Computed values

PBEsol predicts that CuGaC₄N₄ (P4̄3m) has a cell volume V (10 atoms) of 194.7 Å³. r2SCAN+rVV10 gives MnSbSe₄ (C2/m) a conventional cell volume of 287.0 Å³ and a number of formula units Z of 2. r2SCAN gives CuAl₃O₆ (R32) a unit-cell volume (hexagonal axes, Z = 24) of 2093 Å³ and a volume per atom of 8.720 Å³. r2SCAN gives Ti₃FeAs₂ (P4̄m2) a cell volume V (Z = 1) of 90.60 Å³. r2SCAN gives Y₃MgAl (P4₂nm) a volume of the unit cell of 556.0 Å³ and a number of atoms in the cell of 20. PBE gives PbSi₄C₄Sn (P3m1) a unit cell volume of 151.3 Å³ and a number of atoms in the cell of 10. r2SCAN gives Be₃Al₂Si₆O₁₈ beryl a unit cell volume (Z = 2) of 677.4 Å³. CHGNet 0.3.0 (machine-learned potential) gives Ge₂SeTe (Cm) a cell volume V of 208.4 Å³, a number of formula units Z of 2 and a volume per atom of 26.05 Å³. PET-OMat-S (machine-learned potential) predicts that InGaPSb (P3m1) has a volume of the conventional unit cell of 113.7 Å³, a number of atoms in the cell of 4 and a volume per atom of 28.42 Å³. HSE06 predicts that Mg₂TeO₅ (Cmcm) has a volume of the unit cell (Z = 4) of 388.5 Å³. r2SCAN gives Pb₄BiSbBr₂ (Imma) a volume of the conventional unit cell (32 atoms) of 1094 Å³ and a volume per atom of 34.19 Å³. r2SCAN gives rhombohedral barium bismuth oxide (R3̄) a cell volume V (hexagonal axes, 30 atoms) of 497.3 Å³. r2SCAN+U predicts that Pd₃V₂F₁₂ (R3̄) has a conventional cell volume (hexagonal axes) of 667.6 Å³, a number of formula units Z of 3 and a volume per atom of 13.09 Å³. LDA predicts that Pd₇PbAs₂ (I4/mmm) has a unit cell volume (20 atoms) of 321.1 Å³. PBE predicts that Sr4Nb2O9 (P-3m1) has a cell volume (15 atoms) of 235.9 Å³ and a volume per atom of 15.72 Å³. LDA gives zinc telluride (ZnTe) (P6₃/mmc) a cell volume V (Z = 2) of 109.6 Å³. PBEsol gives Zn₂Sn₂AsSb₃ (C2) a volume of the unit cell of 471.7 Å³ and a number of formula units Z of 2. r2SCAN gives TiVMo₂N₄ (P2/m) a unit cell volume (Z = 1) of 76.34 Å³. r2SCAN predicts that Li₂RhGa (F4̄3m) has a unit cell volume (16 atoms) of 209.8 Å³. r2SCAN gives Cu₂MgTiO₄ (P2/c) a cell volume (16 atoms) of 181.0 Å³ and a volume per atom of 11.31 Å³. r2SCAN gives NaSn₄(PO₄)₃ (R3c) a conventional cell volume (hexagonal axes) of 1961 Å³ and a number of atoms in the cell of 120. r2SCAN predicts that La3Rh4Ga2 (C2/m) has a conventional cell volume (18 atoms) of 380.2 Å³. r2SCAN gives Nb5Ru4B (P21/m) a unit-cell volume of 596.4 Å³, a number of formula units Z of 4 and a volume per atom of 14.91 Å³. B3LYP predicts that CaMg7Hg8O16 (C2/m) has a conventional cell volume (Z = 2) of 916.5 Å³.